When Sc2GeTe [P63/mmc] is calculated with r2SCAN meta-GGA, the mean Bader basin volume (Sc) is 11.9 Å³, the mean Bader basin volume (Ge) is 32.4 Å³ and the mean Bader basin volume (Te) is 37.4 Å³.